First-principles data

When strontium vanadium oxide (SrV2O6) (C2/m, #12) (under biaxial strain of +2.4% in the (010) plane) is calculated with PBEsol, the lowest optical phonon at the zone centre (negative if imaginary) is 77.85 cm⁻¹, the mean electronic relative permittivity is 4.769 and the long-wavelength refractive index (mean over directions) is 2.184.
We ran r2SCAN on Hf3Fe4Al intermetallic (P4/mmm, #123) and found that its mean Bader charge (Hf) is 1.25 e, its mean Bader charge (Fe) is -1.29 e and its mean Bader charge (Al) is 1.39 e.
When barium lead titanium oxide (BaPb2Ti2O7) (R32, #155) is calculated with r2SCAN, the mean Bader charge (Ba) is 1.69 e, the mean Bader charge (Pb) is 1.27 e, the mean Bader charge (Ti) is 2.21 e and the mean Bader charge (O) is -1.24 e.
We ran r2SCAN on Ti5NbNi4 intermetallic (P4/mmm, #123) and found that its states at the Fermi level per eV per atom of its element (Ti 3d) is 1.01, its states at the Fermi level per eV per atom of its element (Nb 4d) is 0.48 and its states at the Fermi level per eV per atom of its element (Ni 3d) is 0.49.
When Fd-3m Pd13Te3(110) on Pm-3m NdCd(110), fit 2 is calculated with r²SCAN+rVV10, the work of separation is 3.48 J/m², the shortest distance across is 2.58 Å and the contact potential is 1.41 eV.
We ran rev-vdW-DF2 on zirconium molybdenum oxide (ZrMo2O8) (P-3m1, #164) (under 4.5 GPa pressure) and found that its hole mass (harmonic mean over directions) is 2.236 m_e.
We ran LAK on IrAl3 (P63/mmc) and found that its density of states within about 0.4 eV of the Fermi level is 0.194 states/eV per atom.
When free holes in PbGaO(BO3) (Pnma, #62) is calculated with HSE06 + spin-orbit coupling, the Seebeck coefficient at 300 K (doping 1e+18 per cm³) is 619 μV/K, the Seebeck coefficient at 300 K (doping 1e+19 per cm³) is 421 μV/K, the Seebeck coefficient at 300 K (doping 1e+20 per cm³) is 225 μV/K and the Seebeck coefficient at 300 K (doping 1e+21 per cm³) is 61 μV/K.
We ran r²SCAN+rVV10 on the (01-11) surface of GaGeSb (P-3m1) (ending in GaGeSb over GaGeSb) and found that its tensile surface stress averaged over directions is 0.7 N/m.
When free holes in calcium tantalum niobium oxide (CaTaNbO6) (P-31c, #163) is calculated with r²SCAN + spin-orbit coupling, the highest power factor over relaxation time (300 K) is 19 ×10¹⁰ W/(m K² s), the highest power factor over relaxation time (600 K) is 27 ×10¹⁰ W/(m K² s) and the highest power factor over relaxation time (900 K) is 29 ×10¹⁰ W/(m K² s).
When AuSbS2 (C2/c, #15) is calculated with r²SCAN+rVV10, the elastic constant (C46) is -9.2 GPa.
We ran r2SCAN on MgPd14Ga intermetallic (P4/mmm, #123) and found that its interband ε2 (0.5 eV) is 99, its interband ε2 (0.75 eV) is 68, its interband ε2 (1 eV) is 51, its interband ε2 (1.25 eV) is 35, its interband ε2 (1.5 eV) is 27 and its interband ε2 (2 eV) is 18.